DFT results

crystal & space group & method & remark & result \\
\hline
Ni1 O6 Si2 Zn1 & C2/c, monoclinic & r2SCAN+U & - & cell volume (40 atoms) 430.4 Å³; volume per atom 10.76 Å³ \\
Sc4YN5 & C2/m & PET-OMat-S (machine-learned potential) & - & cell volume 243.8 Å³; number of formula units Z 2 \\
AuTe2Cl & Cmcm & rev-vdW-DF2 & - & cell volume (Z = 4) 437.1 Å³ \\
A15 niobium-tin & Pm3̄n, cubic & PBEsol & - & cell volume 145.4 Å³; number of formula units Z 2 \\
Au3 Mn1 Zn4 & I4/mmm, tetragonal & r2SCAN & - & cell volume (16 atoms) 246.2 Å³; volume per atom 15.39 Å³ \\
Ca2OTe & P4/nmm & r2SCAN & - & cell volume (Z = 2) 184.6 Å³; volume per atom 23.07 Å³ \\
D03 Mg₃La & - & HSE06 & - & cell volume (Z = 4) 420.3 Å³ \\
Mg2 Nb2 S7 & C2/m, monoclinic & MS1 & - & cell volume (22 atoms) 551.5 Å³ \\
Au1 Cu1 In1 & P3m1, trigonal & MACE-MPA-0 (machine-learned potential) & - & cell volume (3 atoms) 54.23 Å³ \\
TiNiC & P-62m & PBEsol & - & cell volume 85.20 Å³; number of formula units Z 3 \\
H10 Na6 Pt3 & I4/mmm, tetragonal & r2SCAN & - & cell volume (38 atoms) 539.2 Å³ \\
O2 S1 Se1 Th2 & P4mm, tetragonal & r2SCAN & - & cell volume (Z = 1) 111.5 Å³ \\
Li7W5O16 & P1 & r2SCAN+U & - & cell volume 309.7 Å³; number of formula units Z 1 \\
LiO₂ (lithium superoxide) & R3̄m, rhombohedral & r2SCAN & - & cell volume (hexagonal axes, 9 atoms) 80.91 Å³ \\
TiGeSi2O8 & Immm & r2SCAN & - & cell volume 211.6 Å³; number of formula units Z 2 \\
Li2Pd3As2O12 & P-1 & r2SCAN & - & cell volume 211.8 Å³; number of formula units Z 1; volume per atom 11.15 Å³ \\
Ge1 Sn1 & P6₃mc, hexagonal & PW91 & - & cell volume 119.0 Å³; number of formula units Z 2 \\
ZrPtGe & F-43m & PET-OMat-S+D3(BJ) (machine-learned potential) & - & cell volume (12 atoms) 232.1 Å³; volume per atom 19.34 Å³ \\
Ag2 Ga5 Mg12 & C2/m, monoclinic & r2SCAN & - & cell volume 765.3 Å³; number of formula units Z 2 \\
Co3 Ni1 Si2 & P4̄m2, tetragonal & r2SCAN & - & cell volume (Z = 1) 71.33 Å³ \\
Hf1 O3 Zn1 & Amm2, orthorhombic & WC & - & cell volume 169.0 Å³; number of atoms in the cell 10 \\
Pd2 Se3 Tl1 & P3̄m1, trigonal & r2SCAN & - & cell volume (Z = 2) 283.6 Å³ \\
Cl1 I1 Mg4 P2 & R3̄m, rhombohedral & r2SCAN & - & cell volume (hexagonal axes, 24 atoms) 525.0 Å³ \\
Ni3CuSn3 & Cm & r2SCAN+rVV10 & - & cell volume 225.2 Å³; number of formula units Z 2 \\
Fe1 Os1 Ta1 Zn1 & Imm2, orthorhombic & HSE06 & doubtful & cell volume (8 atoms) 118.4 Å³; volume per atom 14.80 Å³ \\
In4 Sn1 & R3m, rhombohedral & r2SCAN & - & cell volume (hexagonal axes) 400.7 Å³; number of formula units Z 3; volume per atom 26.71 Å³ \\
cotunnite-type calcium hydride & Pnma, orthorhombic & RPBE & - & cell volume (Z = 4) 149.0 Å³ \\
Pb6S2Te3Se & Cm & PBEsol & - & cell volume (Z = 2) 715.5 Å³ \\
Fe1 Mn2 Pd2 Pt1 & P4mm, tetragonal & r2SCAN & not the ground state & cell volume 87.67 Å³; number of formula units Z 1 \\
B2 Ga1 In1 Sc6 & Fm3̄m, cubic & r2SCAN & - & cell volume 803.2 Å³; number of atoms in the cell 40 \\
Ag1 Ca2 Ni2 & Immm, orthorhombic & r2SCAN & - & cell volume (10 atoms) 195.4 Å³; volume per atom 19.54 Å³ \\
Cd3 Mg1 S2 Se1 Te1 & Cm, monoclinic & r2SCAN & - & cell volume 445.5 Å³; number of atoms in the cell 16 \\